Computed values

According to r²SCAN+U, Tm2MoSbO8 (Cmmm) has a distance to the next valence band of its spin of 0.10 eV.
At the r²SCAN+rVV10 level, BaEuI4 (C2/c) shows a distance to the next valence band of its spin of 0.00 eV and a distance to the valence top of the other spin of 2.41 eV.
According to r2SCAN meta-GGA, Ba3Bi2RuO9 (P-1) has a distance to the next valence band of its spin of 0.29 eV.
At the r²SCAN+U level, Li5MnBr8 (Cmmm) shows a distance to the next valence band of its spin of 0.25 eV.
According to r2SCAN meta-GGA, NaRu(CO3)2 (R-3) has a distance to the next valence band of its spin of 0.00 eV.
According to r2SCAN meta-GGA, GdYO2(OH)2 (Pm) has a distance to the next valence band of its spin of 0.28 eV.
At the r²SCAN+U level, Ba8FeNb6O24 (C2/m) shows a distance to the next valence band of its spin of 1.29 eV.
According to r2SCAN meta-GGA, NpO(AsO4) (C2/c) has a distance to the next valence band of its spin of 0.00 eV.
According to r²SCAN+U+rVV10, InCrSnCl6 (P312) has a distance to the next valence band of its spin of 0.37 eV.
According to r²SCAN+U, Ca2NiPoO6 (P21/c) has a distance to the next valence band of its spin of 0.07 eV.
At the r2SCAN meta-GGA level, Ba2AlRuO6 (Fm-3m) shows a distance to the next valence band of its spin of 0.32 eV.
According to r2SCAN meta-GGA, CaN (C2/m) has a distance to the next valence band of its spin of 0.15 eV.
According to r2SCAN meta-GGA, K4AcNp3O12 (Im-3m) has a distance to the next valence band of its spin of 0.40 eV.
At the r2SCAN meta-GGA level, CrO(SeO4) (P-1) shows a distance to the next valence band of its spin of 0.05 eV.
At the r²SCAN+U level, NiGa2SnO6 (R3) shows a distance to the next valence band of its spin of 0.00 eV.
According to r²SCAN+rVV10, La7RuCl12 (R-3) has a distance to the next valence band of its spin of 0.19 eV.
At the r²SCAN+U level, Sr2Y4Cu2Fe2O13 (C2/c) shows a distance to the next valence band of its spin of 0.26 eV.
At the r²SCAN+rVV10 level, Rb3CeSb2Te6 (C2/m) shows a distance to the next valence band of its spin of 0.70 eV and a distance to the valence top of the other spin of 0.70 eV.
According to r²SCAN+U, perovskite CdVO3 (Pnma) has a distance to the next valence band of its spin of 0.00 eV.
At the r2SCAN meta-GGA level, LiBa3RuO6 (R-3c) shows a distance to the next valence band of its spin of 0.00 eV.
At the r²SCAN+U level, Tutton salt Cs2Co(SO4)2·6H2O shows a distance to the next valence band of its spin of 0.00 eV and a distance to the valence top of the other spin of 0.35 eV.
At the r²SCAN+rVV10 level, C12H8MnN8 (P21) shows a distance to the next valence band of its spin of 0.03 eV.
According to r²SCAN+rVV10, C2H8Cl3CuN (C2/c) has a distance to the next valence band of its spin of 0.00 eV.
At the r²SCAN+U+rVV10 level, K4MnBr6 (R-3c) shows a distance to the next valence band of its spin of 0.00 eV.